1. AlB₂ (10-11) (P6/mmm)/ZnGa₂O₄ (110) (Fd-3m) junction: r2SCAN+rVV10 shortest interatomic distance across the interface 1.77 angstrom, interface dipole -0.45 eV
2. TiSi₂ (010) (Cmcm)/Ca₄As₂O (001) (I4/mmm) junction: r2SCAN+rVV10 shortest interatomic distance across the interface 2.68 angstrom, interface dipole 1.27 eV
3. NbGa₃ (101) (I4/mmm)/GeSe (100) (Pnma) junction: r2SCAN+rVV10 shortest interatomic distance across the interface 2.54 angstrom, interface dipole 0.39 eV
4. Gd₂BiO₂ (101) (I4/mmm)/BaPdS₂ (010) (Cmcm) junction: r2SCAN+rVV10 shortest interatomic distance across the interface 2.61 angstrom, interface dipole -0.23 eV
5. P21/c MoO2(10-1) on Pnma SrTa2O6(100): r2SCAN+rVV10 shortest interatomic distance across the interface 1.95 angstrom, interface dipole 2.08 eV
6. V₃B₄ (001) (Immm)/VFeSb (110) (F-43m) junction: r2SCAN+rVV10 shortest interatomic distance across the interface 2.24 angstrom, interface dipole 0.02 eV
7. P63/mmc Ti2AlN(0001) on P42/mnm SnO2(100): r2SCAN+rVV10 shortest interatomic distance across the interface 1.92 angstrom, interface dipole -1.04 eV
8. Fd-3m Bi2Ir2O7(100) on Ia-3 In2O3(100): r2SCAN+rVV10 shortest interatomic distance across the interface 2.04 angstrom
9. Ir (111) (Fm-3m)/GaGeTe (0001) (R-3m) junction: r2SCAN+rVV10 shortest interatomic distance across the interface 2.63 angstrom, interface dipole 1.35 eV
10. TiGe₂ (111) (Fddd)/LaScO₃ (111) (Pnma) junction: r2SCAN+rVV10 shortest interatomic distance across the interface 1.87 angstrom, interface dipole 1.92 eV
11. Ti₃B₄ (001) (Immm)/La₄O₄Se₃ (110) (Amm2) junction: r2SCAN+rVV10 shortest interatomic distance across the interface 1.84 angstrom, interface dipole -0.116 eV
12. NiSi₂ (110) (Fm-3m)/ZnSiN₂ (010) (Pna2₁) junction: r2SCAN+rVV10 shortest interatomic distance across the interface 1.78 angstrom, interface dipole 0.22 eV
13. W₅Si₃ (110) (I4/mcm)/Al₂O₃ (01-12) (R-3c) junction, fit 2: r2SCAN+rVV10 shortest interatomic distance across the interface 1.85 angstrom, interface dipole 0.834 eV
14. NiSb (0001) (P6₃/mmc)/Zn₃P₂ (101) (P4₂/nmc) junction: r2SCAN+rVV10 shortest interatomic distance across the interface 2.16 angstrom
15. C (100) (Fd-3m)/BaO (100) (Fm-3m) junction: r2SCAN+rVV10 shortest interatomic distance across the interface 1.40 angstrom
16. FeCo (110) (Pm-3m)/GdScO₃ (100) (Pnma) junction, fit 2: r2SCAN+rVV10 shortest interatomic distance across the interface 2.12 angstrom, interface dipole 2.13 eV